We ran Stillinger-Weber (force field) on Hg3CdSeSTe2 in Pm and found that its unit cell volume is 478.1 Å³ and its number of atoms in the cell is 16.
When MnCuGa in Imma is calculated with r²SCAN, the unit-cell volume is 166.1 Å³ and the number of formula units Z is 4.
When YNi4Ge2 in P42/mnm is calculated with r²SCAN, the cell volume (Z = 2) is 194.9 Å³ and the volume per atom is 13.92 Å³.
We ran r²SCAN on SrCaPbZr3O9 in Pnma and found that its cell volume (Z = 4) is 819.6 Å³.
When K2CuP in Cmcm is calculated with r²SCAN, the unit-cell volume is 416.2 Å³, the number of atoms in the cell is 16 and the volume per atom is 26.01 Å³.
We ran PET-OMat-S (machine-learned potential) on CsNaPdH2 in R3m and found that its unit cell volume (hexagonal axes, 15 atoms) is 402.0 Å³ and its volume per atom is 26.80 Å³.
We ran GGA-PBEsol on Sc4Y2AlGaN8 in Fmmm and found that its unit cell volume is 733.7 Å³, its number of atoms in the cell is 64 and its volume per atom is 11.46 Å³.
We ran r²SCAN on W2MnB2 in P4/mbm and found that its volume of the conventional unit cell is 106.1 Å³ and its number of formula units Z is 2.
We ran r²SCAN on Ag2SnTeO6 in R3 and found that its unit cell volume (hexagonal axes) is 415.7 Å³ and its number of formula units Z is 3.
When In2GaPSb2 in P3m1 is calculated with r²SCAN, the unit cell volume (Z = 1) is 179.1 Å³ and the volume per atom is 29.85 Å³.
When Pd2P3S in C2/c is calculated with r2SCAN+rVV10, the unit cell volume (Z = 8) is 836.6 Å³.
When AgAl7 in Pmmm is calculated with GGA-PBEsol, the unit cell volume (Z = 1) is 130.3 Å³.